First-principles data

Within PET-OMAD-S (machine-learned potential), rock-salt SnAs [Fm-3m] is found to have a cell volume V of 186.2 Å³, a number of atoms in the cell of 8 and a volume per atom of 23.28 Å³. Within r²SCAN, MnSi₂ [Fm3̄m] is found to have a unit-cell volume of 170.0 Å³, a number of atoms in the cell of 12 and a volume per atom of 14.17 Å³. Cs2SnCl4I2 [I4/mmm] was studied in HSE, where its unit-cell volume equals 690.2 Å³, its number of atoms in the cell equals 18 and its volume per atom equals 38.34 Å³. Within r²SCAN, MgCoNi [Amm2] is found to have a volume of the unit cell (24 atoms) of 311.8 Å³ and a volume per atom of 12.99 Å³. Within mBEEF, BeCa₂O₃ [Imm2] is found to have a volume of the unit cell of 141.2 Å³ and a number of atoms in the cell of 12. Within MACE-MPA-0+D3(BJ) (machine-learned potential), NaLi₃Cl₃Br [Pm3̄m] is found to have a volume of the unit cell (8 atoms) of 148.3 Å³. SrSnS₂ [P4/mmm] was studied in HSE, where its volume of the conventional unit cell equals 104.2 Å³ and its number of formula units Z equals 1. Within r²SCAN, Ag2ZnGeSeS3 [Cm] is found to have a volume of the unit cell of 355.0 Å³ and a number of formula units Z of 2.